* (100)-oriented NaO$_2$Cl surface (space group C2/c, no. 15), 8.7 Å film: r2SCAN+rVV10 surface EA 2.46 eV
* CuInGa4Se8 (space group P-42m), (101) surface, ending in Se over Se and Ga, from the bulk band edges: r2SCAN+rVV10 surface EA 4.76 eV
* (010)-oriented Ca$_2$MnTaO$_6$ surface (space group P2$_1$/m, no. 11), Ca$_2$O$_2$-terminated, with 2 O beneath, from the bulk band edges: r2SCAN+U surface EA 2.36 eV
* (010)-oriented MgCdSSe surface (space group Cm, no. 8), 6.3 Å film: HSE06 surface EA 3.32 eV
* Pb2AuI7 (space group P-1), (100) surface, 17.3 Å film: PBEsol+D3(BJ) surface EA 4.81 eV
* (11$\bar{2}$0)-oriented YScCS surface (space group P6$_3$mc, no. 186), 7.1 Å film: r2SCAN surface EA 2.52 eV
* (100)-oriented MgCr$_2$Se$_4$ surface (space group Fd$\bar{3}$m, no. 227), terminated by a half-occupied layer of Mg, with 2 Se beneath, from the bulk band edges: r2SCAN surface EA 4.64 eV
* (101)-oriented chalcopyrite AgGaS$_2$ surface, S-terminated, with Ga beneath, from the bulk band edges: r2SCAN surface EA 4.56 eV
* LaP7 (space group P21/c), (001) surface, ending in P over P, P and P, from the bulk band edges: HSE06 surface EA 4.47 eV
* (10$\bar{1}$0)-oriented InSbSe$_2$ surface (space group R$\bar{3}$m, no. 166), 9.6 Å film: PBEsol surface EA 4.17 eV
* (001)-oriented Sr$_3$CaCu$_4$O$_8$ surface (space group Pmmm, no. 47), SrO-terminated, with CuO, SrO, CuO and CaO beneath, from the bulk band edges: HSE06 surface EA 1.54 eV
* Zr2N2Se (space group P63/mmc), (10-11) surface, 6.1 Å film: PBEsol surface EA 4.99 eV